First-principles data

compound & symmetry & system & experiment & method & remark & result \\
\hline
non-crystalline SiO$_2$ & - & Na$_{i}$ defect, site-averaged, E$_F$ at the VBM, referenced to bcc Na & - & r²SCAN & the same calculation in HSE06 failed its lab check; a learned potential made the glass & formation energy (charge +1) -4.89 eV; formation energy (charge 0) 0.96 eV \\
CuCa & No. 63 & - & - & r²SCAN & - & calculated band gap 0.00 eV \\
SnScCuS$_4$ & No. 74 & - & - & r²SCAN & - & nearest neighbours (Cu–S) 2.30 Å; nearest neighbours (Sc–S) 2.57 Å; nearest neighbours (Sn–S) 2.57 Å \\
α-cesium fluorosulfite & No. 62 & - & - & r2SCAN+rVV10 & - & net moment 0.00 μB/atom \\
Eu1 H6 Ir1 K1 & F$\bar{4}$3m, no. 216 & - & - & r²SCAN & - & magnetisation 0.72 T \\
cubic CaO(100)/c-BN(110) stack & - & - & - & r2SCAN+rVV10 with HSE06 band edges & - & valence offset (film less substrate) 2.60 eV; conduction offset (film less substrate) 2.12 eV \\
La2Cu2O5 & C2/m & at 600 K & - & r²SCAN & - & frequency below which heat is carried (50%) 60 cm-1; frequency below which heat is carried (90%) 239 cm-1 \\
zinc-blende cobalt(II) oxide & No. 216 & - & CoO (Fm-3m): density = 6.5 g/cm³ (298 K) & r2SCAN+U & - & density 5.25 g/cm³; energy above competing phases -69 meV/atom \\